DFT results

When the cubic Si(110)/cubic Dy2O3(110) interface is calculated with r²SCAN+rVV10, the work of separation is 2.01 J/m², the minimum interfacial distance is 1.69 angstrom and the interface dipole potential is 2.69 eV. We ran r²SCAN on Sr2PtCuIn4 (Amm2) and found that its NN Cu–In separation is 2.71 angstrom, its NN Pt–In separation is 2.79 angstrom, its NN Sr–Pt separation is 3.16 angstrom and its NN Sr–Cu separation is 3.18 angstrom. We ran r²SCAN on Cu3(OH)2F4 (P21/c) and found that its bulk modulus divided by modulus of rigidity is 2.10, its longitudinal sound velocity is 4.89 km/s, its transverse elastic wave velocity v_t is 2.64 km/s, its Debye sound velocity v_D is 2.95 km/s, its Θ_D is 406 K and its κ_min is 1.2 W/(m·K). We ran GGA-PBEsol on a (1 0 0)-oriented surface of AuCaGaIn (C2/m) (10.4 Å film) and found that its specific surface energy is 0.80 J/m². When AsBTa4 (P4/mcc) is calculated with r²SCAN, the Ta 5d partial density of states at the Fermi level per eV per Ta atom is 0.43, the B 2p partial density of states at the Fermi level per eV per B atom is 0.074, the As 4s partial density of states at the Fermi level per eV per As atom is 0.015 and the As 4p partial density of states at the Fermi level per eV per As atom is 0.094. When Ca2Ge3Zn5 (P-4m2) is calculated with r²SCAN, the Ca 3d partial density of states at the Fermi level per eV per Ca atom is 0.37, the Zn 3d partial density of states at the Fermi level per eV per Zn atom is 0.008, the Ge 4s partial density of states at the Fermi level per eV per Ge atom is 0.067 and the Ge 4p partial density of states at the Fermi level per eV per Ge atom is 0.30. We ran r²SCAN on Bi2Pd5 (C2/m) and found that its modulus of rigidity (G) is 28.8 GPa, its E-modulus is 80.2 GPa, its Poisson ratio is 0.39, its crystal density is 12.5 g/cm³, its bulk modulus −V(∂P/∂V) is 125 GPa and its universal anisotropy index A^U is 0.22. When Cl5Ge2H (P21/c) is calculated with HSE06+D3, the atomic volume is 29.4 Å^3/atom. We ran r²SCAN+SOC on hole transport in filled skutterudite Fe4P12Th (remark: The undoped crystal's own electrons and holes change the coefficient by 10 μV/K or more up to 10¹⁸ per cm³ at 900 K, and the second set's often at heavier doping and lower temperature too. Those values hang on the gap, and on giving electrons and holes the same relaxation time. r2SCAN usually makes a gap too narrow. HSE06 gives these bands a gap of 1.05 eV) and found that its Seebeck coefficient α for a doping density of 1e+18/cm³ at 600 K is 438 μV K⁻¹, its Seebeck coefficient α for a doping density of 1e+19/cm³ at 600 K is 248 μV K⁻¹, its Seebeck coefficient α for a doping density of 1e+20/cm³ at 600 K is 106 μV K⁻¹ and its Seebeck coefficient α for a doping density of 1e+21/cm³ at 600 K is 54 μV K⁻¹. When Au4InGaBi2 (P2/m) is calculated with r²SCAN, the ρλ along the worst axis is 11.4 ×10⁻¹⁶ Ω m². We ran r²SCAN+SOC on hole transport in MgSe2Zn (Pna21) and found that its Seebeck coefficient α for a doping density of 1e+18/cm³ at 300 K is 553 μV K⁻¹, its Seebeck coefficient α for a doping density of 1e+19/cm³ at 300 K is 356 μV K⁻¹, its Seebeck coefficient α for a doping density of 1e+20/cm³ at 300 K is 171 μV K⁻¹ and its Seebeck coefficient α for a doping density of 1e+21/cm³ at 300 K is 51 μV K⁻¹. When CoRu3Sc2 (R-3m) (+1% uniaxial strain along [0001]) is calculated with GGA-PBEsol, the strain energy is 1.082 meV atom⁻¹ and the σ (uniaxial, tension positive) is 2.375 GPa. When BaNaNbS4 (P21/c) is calculated with r²SCAN+rVV10, the formation energy from the elements is -1.62 eV/atom. We ran GGA-PBEsol on Al4GaN8Sc3 (Cm) (-2% biaxial strain in the (010) plane) and found that its calculated minimum vertical band gap is 3.159 eV. We ran r²SCAN on Mg2FeCoGe2 (P-4m2) and found that its maximum on-site magnetic moment is 2.76 μB, its μ_0M_s is 0.00 T and its unsigned degree of spin polarisation at E_F is 0.00 %. When ScNiRhSi2 (I-4m2) is calculated with r²SCAN, the calculated energy band gap is 0.00 eV. We ran HSE on AlCaCuY (F-43m) and found that its formation energy from the elements is -0.22 eV/atom. We ran r²SCAN on Hf2NbIn (P4/mmm) and found that its free-carrier plasma energy without interband screening is 4.56 eV, its minimum unscreened ħω_p over polarizations is 3.24 eV, its lowest plasmon energy is 17.01 eV, its solar absorptance at zero transmittance is 46 %, its visible light transmittance of a 10 nm film is 27 % and its spectral extent of optical hyperbolicity is 0.00 eV. We ran r²SCAN+D3(BJ) on Cl2Se2Zr (C2/m) and found that its a-axis length is 6.473 angstrom, its lattice parameter b is 12.22 angstrom, its unit-cell edge length c is 6.793 angstrom, its crystal density is 4.273 g/cm³, its average nearest-neighbour interatomic distance is 2.462 angstrom and its conventional unit-cell parameter β is 112.2 degrees. We ran r²SCAN+U on LiCeO2 (P21/c) and found that its rate of change of the band gap with pressure is -38.9 meV/GPa, its calculated bandgap volume deformation potential α_V is 4.13 eV, its calculated volume deformation potential of the minimum direct band gap is 4.53 eV, its log-log slope of magnetic moment versus volume is 0.06 and its bulk modulus −V(∂P/∂V) is 106 GPa. When HfPbGe2O8 (Cmm2) is calculated with r²SCAN+rVV10, the calculated minimum vertical band gap is 1.402 eV. We ran GGA-PBEsol on AlCo5In2 (I4/mmm) and found that its bulk modulus B is 169 GPa. When AcFeN5Th2 (I4/mcm) is calculated with r²SCAN, the maximum spin moment within an atomic sphere is 2.60 μB. We ran r²SCAN and r²SCAN+rVV10 on BiCu2GaSe4 (I-42m) and found that its largest ω_LO among the polar modes is 246 cm-1. We ran r²SCAN+rVV10 on the β-Ba2TiO4(010)/orthorhombic MgB7(001) interface and found that its work of separation is 1.56 J/m², its minimum interfacial distance is 1.44 angstrom and its interface dipole potential is -2.75 eV. We ran evGW@r²SCAN on α-O2Pt (P63mc) (+2% biaxial strain in the (0001) plane, other dimensions held) and found that its calculated minimum vertical band gap is 3.605 eV. When C15H19NO5 (P-1) is calculated with r²SCAN+rVV10, the CBM effective mass is 14.00 mₑ. We ran HSE on CHf2N (P4/nmm) (remark: doubtful: it includes the strain energy of another functional's geometry) and found that its E − E(Pmm2 ordering) is 12.88 meV atom⁻¹. We ran r²SCAN+rVV10 on C14H14CuN4O8 (P-1) and found that its NN C–H separation is 1.08 angstrom, its NN C–O separation is 1.23 angstrom, its NN C–N separation is 1.33 angstrom and its NN Cu–O separation is 1.93 angstrom. We ran LDA on MgPdI4 (P-1) and found that its magnetic moment per atom is 0.00 μB per atom. When Ho2O5PdRa (P4/mbm) is calculated with PBEsol, with the gap widened to HSE06's (remark: 4f levels left out), the ε_∞ (scissor-corrected to the HSE06 gap) is 4.7 and the static dielectric constant ε_0 with a scissor correction to the HSE06 gap is 33.6. We ran r²SCAN on Y3Pt3InSn2 (Amm2) and found that its bulk modulus B is 117 GPa.